Within EAM (force field), TaMo6 (R-3m) is found to have a unit cell volume (hexagonal axes, 21 atoms) of 333.7 Å³.